DFT results

* ScCu3 [Pm-3n]: r²SCAN real part of the dielectric function at 633 nm 3.3, imaginary part of the dielectric function at 633 nm 48
* La5Rh2Pt2 [Cmce, orthorhombic]: r²SCAN real part of the dielectric function at 633 nm -2.7, imaginary part of the dielectric function at 633 nm 17
* SrPt8P2 [C2/m, monoclinic]: r²SCAN real part of the dielectric function at 633 nm -4.5, imaginary part of the dielectric function at 633 nm 20
* Sc2PtZn [P4/mmm, tetragonal]: r²SCAN real part of the dielectric function at 633 nm -4.9, imaginary part of the dielectric function at 633 nm 10
* Y5MgAg4 [P4/mmm, tetragonal]: r²SCAN real part of the dielectric function at 633 nm -3.7, imaginary part of the dielectric function at 633 nm 9.5
* TaPd6Au [P4/mmm, tetragonal]: r²SCAN real part of the dielectric function at 633 nm 4.7, imaginary part of the dielectric function at 633 nm 46
* Ba4Nb3VO12 [Im-3m]: r2SCAN+U real part of the dielectric function at 633 nm 0.92, imaginary part of the dielectric function at 633 nm 2.1
* La4CBi2 [I4/mmm, tetragonal]: r2SCAN+rVV10 real part of the dielectric function at 633 nm 9.5, imaginary part of the dielectric function at 633 nm 9.1
* CaLaPtZn [Amm2]: r²SCAN real part of the dielectric function at 633 nm -8.0, imaginary part of the dielectric function at 633 nm 11
* Ni3Si (trinickel silicide) [I4/mmm, tetragonal]: r²SCAN real part of the dielectric function at 633 nm -9.4, imaginary part of the dielectric function at 633 nm 20
* BaCaPdAl [R3m, rhombohedral]: r2SCAN+rVV10 real part of the dielectric function at 633 nm -9.6, imaginary part of the dielectric function at 633 nm 7.1
* BaSr2CaAg [P4/mmm, tetragonal]: r²SCAN real part of the dielectric function at 633 nm -4.7, imaginary part of the dielectric function at 633 nm 6.6